[the study of doping limits (r2SCAN, against HSE06's band edges)] AgCd2AlSe4 (silver cadmium aluminum selenide) [Pmn2_1]: n-type Fermi-level pinning position below the conduction band edge = 0.25 eV, p-type Fermi level limit above Ev = 0.60 eV, min(n-type doping limit below CBM, p-type doping limit above VBM) = 0.25 eV
[r2SCAN meta-GGA] YPtAu intermetallic [Cmcm]: average interband dielectric loss factor ε″ over the 800–2500 nm band = 23
[r2SCAN meta-GGA] ZrPt5Au2 intermetallic [Fmmm]: electronic density of states N(EF) with SO coupling = 0.42 per eV per atom
[r2SCAN meta-GGA] Ti2CoNi [P4/mmm]: ε″ (interband, 3 eV) = 25, ε″ (interband, 5 eV) = 11
[r2SCAN+U] BaCo2F6 (barium cobalt fluoride) [P-31m]: pressure derivative of the band gap = -17.2 meV/GPa, calculated volume deformation potential of the band gap aV = 1.18 eV, calculated volume deformation potential of the minimum direct band gap = 0.79 eV, d(log moment)/d(log volume) = 0.00, hydrostatic bulk modulus = 68.6 GPa
[r2SCAN meta-GGA] Zr5TaC6 (zirconium tantalum carbide) [C2/m]: N(EF) = 0.17 per eV per atom
[vdW-DF-cx] Sr2CaLaNi8 intermetallic [R3m], at p = 12 GPa: DOS within ~0.4 eV of EF = 0.681 states/eV per atom
[r2SCAN meta-GGA] Y2NiCu intermetallic [Amm2]: stiffness matrix element C44 = 24.1 GPa, stiffness matrix element C55 = 31.4 GPa, stiffness matrix element C66 = 30.7 GPa
[r2SCAN with HSE06 band edges] LiC2O2 [C2/m], O-site Cl (ClO), Wyck. 4h, x/a = 0, y/b = 0.26, z/c = 0.5 (remark: further charges may be stable): ZPL (h⁺ capture at q = 0) = 1.06 eV, reorganization energy for hole capture by the q = 0 defect = 0.78 eV, mean phonon energy Eph for capture of a hole by the 0 charge state = 123 meV, lower bound to the Huang-Rhys S factor for hole capture at a centre in charge state 0 = 6.4, classical barrier ΔEb for non-radiative hole capture in the 0 charge state = 0.03 eV
[r2SCAN+U+rVV10] RbFe2AuBr8 (rubidium iron gold bromide) [P-1]: effective mass of electrons = 9.50 mₑ
[r2SCAN meta-GGA] NbZn intermetallic [P4/mmm]: number of electrons in occupied 4d states per Nb atom = 4.7, centre of gravity of the occupied Nb 4d states with respect to the Fermi energy = -1.99 eV, number of electrons in occupied 3d states per Zn atom = 9.9, centre of gravity of the occupied Zn 3d states with respect to the Fermi energy = -7.31 eV
[r2SCAN meta-GGA] orthorhombic strontium bismuth tantalum oxide [Cmc2_1]: number of electrons in occupied 6s states per Bi atom = 1.8, barycentre of the filled part of the Bi 6s band referenced to the valence band edge Ev = -7.83 eV, number of electrons in occupied 6p states per Bi atom = 1.3, barycentre of the filled part of the Bi 6p band referenced to the valence band edge Ev = -3.10 eV, number of electrons in occupied 5d states per Ta atom = 2.3, barycentre of the filled part of the Ta 5d band referenced to the valence band edge Ev = -3.73 eV
[r2SCAN+rVV10] Tc(0001) on a Bi2GeTe4(0001) substrate: minimum atom–atom distance between film and substrate = 2.62 Å
[r2SCAN+D4] ordered GaSe0.5S0.5 [P-3m1]: work function difference ΔΦ between the two faces of a free-standing layer = 0.22 eV
[DFT-LDA] TiSiC2 [R3m] (remark: doubtful: it includes the strain energy of another functional's geometry): formation energy = -0.07 eV atom⁻¹
[r2SCAN meta-GGA] Ga5As3S3 [Pmm2]: ΔE_hull = 20 meV per atom, atomization energy per atom = 3.48 eV atom⁻¹, calculated density = 4.42 g/cm^3
[r2SCAN+U] tavorite lithium manganese hydroxyphosphate: effective mass of electrons = 2.10 mₑ
[HSE06 hybrid DFT] orthorhombic inverse perovskite Ca3SiO [Pnma], Si 2p3/2 core level: BE relative to the VBM = 98.06 eV
[r2SCAN meta-GGA] Ca2Zn2GeSi [P-6m2]: stiffness matrix element C11 = 162 GPa, stiffness matrix element C12 = 30.1 GPa, stiffness matrix element C13 = 27.6 GPa, stiffness matrix element C33 = 70.3 GPa, stiffness matrix element C44 = 39.8 GPa
[r2SCAN meta-GGA] BaSrRu2Ge2 (barium strontium ruthenium germanide) [P4mm]: Drude plasma energy ħΩ_p = 1.37 eV, rms Fermi velocity ⟨v_F²⟩^(1/2) = 2.17 ×10⁵ m/s, ρ0λ product = 59.8 ×10⁻¹⁶ Ω m², plasma frequency along the direction where it is lowest = 1.30 eV, maximum Drude plasma frequency = 1.50 eV, ρ0λ along the best axis = 50.7 ×10⁻¹⁶ Ω m²
[r2SCAN meta-GGA] barium yttrium oxide [Fd-3m] (remark: without LO-TO splitting): ω_max(Γ) = 565 1/cm
[r2SCAN meta-GGA] Sc3Ir2Ga4 intermetallic [C2/m]: ε″ (interband, 3 eV) = 14, ε″ (interband, 5 eV) = 11
[r2SCAN meta-GGA] La6PdAg2 intermetallic [Amm2]: number of electrons in occupied 5d states per La atom = 2.3, centre of gravity of the occupied La 5d states with respect to the Fermi energy = -1.22 eV, number of electrons in occupied 4f states per La atom = 0.1, centre of gravity of the occupied La 4f states with respect to the Fermi energy = -1.21 eV, number of electrons in occupied 4d states per Pd atom = 9.1, centre of gravity of the occupied Pd 4d states with respect to the Fermi energy = -3.71 eV
[r2SCAN+rVV10] La4Bi2SbP [P2/m]: stiffness matrix element C46 = 18.3 GPa